Calculated properties

r2SCAN run on Dy₂HfO₅ (space group #63) (remark: 4f moments left out) finished: total spin moment per formula unit = 0.00 μB
HSE06 run on SrB₄O₇ (space group #31) finished: M_tot = 0.00 μB per formula unit
HSE06 run on Ruddlesden–Popper Ba₃Sn₂O₇ finished: M_tot = 0.00 μB per formula unit
HSE06 run on CeB₆ (space group #221) (remark: in its own antiferromagnetic order) finished: net magnetic moment = 0.00 μB/formula unit
r2SCAN+rVV10 run on Bi₄Cu₄O₄S₅ (space group #123) finished: total magnetic moment per formula unit = 0.00 Bohr magnetons
PBEsol run on CrSi2 (space group I4/mmm) finished: magnetic moment = 0.00 μB/formula unit
r2SCAN run on LiHfIrSn (space group #99) finished: total magnetic moment per formula unit = 0.00 μB
r2SCAN run on Ni₃FeS₄ (space group #164) finished: total magnetic moment = 2.0 μB per formula unit
r2SCAN+rVV10 run on InSeBr (space group #160) finished: total magnetic moment = 0.00 μB per formula unit
optB86b-vdW run on MnPt5Ga4 (space group P4/mmm) (remark: another spin order may be lower) finished: M_tot = 4.12 μB per formula unit
PBE run on CoRuAl₂ (space group #225) finished: M_tot = 0.00 μB per formula unit
r2SCAN+D4 run on B2 ScIr finished: net magnetic moment = 0.00 μB per formula unit